Calculated properties

When CrPt3 (Pm-3m) is measured, the ordered moment is 2.22 μB (for Cr, 300 K, ordered alloy). We ran r2SCAN on CrPt3 (I4/mmm) (spins alternating (110) planes) and found that its density of states N(E) averaged over approximately E_F ± 0.4 eV is 1.002 states/eV per atom and its maximum spin magnetic moment on a single atom is 3.199 μ_B.
When MoZr4C5 (No. 166) is calculated with r2SCAN, the 400–700 nm absorption cross section per volume of a sphere in water in the small-particle limit is 14 μm²/μm³ and the 700–1350 nm absorption cross section per volume of a sphere in water in the small-particle limit is 5.8 μm²/μm³.
We ran r2SCAN+rVV10 on HfNaKTe3 (No. 12) and found that its calculated band gap E_g is 1.3 eV.
When beta-technetium(III) chloride (evaluated at temperature T = 300 K) is calculated with r2SCAN+rVV10, the phonon thermal conductivity along the a axis is 9.9 W/m-K, the b-axis lattice thermal conductivity is 11 W/m-K and the c-axis phonon thermal conductivity k_ph is 2.1 W/m-K.